DFT results

With r²SCAN, we obtain for SrPb(CO3)2 in Pm a unit-cell volume (Z = 1) of 136.5 Å³ and a volume per atom of 13.65 Å³.

With PET-MAD-S 1.6 (machine-learned potential), we obtain for BiCs<sub>2</sub>F<sub>6</sub> in No. 164 a unit cell volume of 183.9 Å³, a number of atoms in the cell of 9 and a volume per atom of 20.43 Å³.

With r2SCAN+U, we obtain for Mn<sub>7</sub>O<sub>18</sub>Ti<sub>2</sub> in No. 12 a cell volume V of 542.2 Å³ and a number of atoms in the cell of 54.

With LDA, we obtain for AlAs<sub>4</sub>B<sub>3</sub> in No. 44 a cell volume V of 308.7 Å³ and a number of atoms in the cell of 16.

With GGA-PBE, we obtain for Co<sub>8</sub>MoTaTi<sub>2</sub> in No. 156 a volume of the conventional unit cell of 148.4 Å³ and a number of atoms in the cell of 12.

Calculations on BiGaIn<sub>2</sub>Li<sub>4</sub> in No. 166 with MACE-MPA-0 (machine-learned potential) yield a unit cell volume (hexagonal axes, Z = 3) of 482.1 Å³.

With MS-PBEl, we obtain for LiO<sub>2</sub>Y in No. 194 a unit cell volume (8 atoms) of 121.8 Å³.

With GGA-PBE, we obtain for Ge<sub>3</sub>P<sub>8</sub>Sn<sub>3</sub> in No. 174 a unit-cell volume (14 atoms) of 379.1 Å³.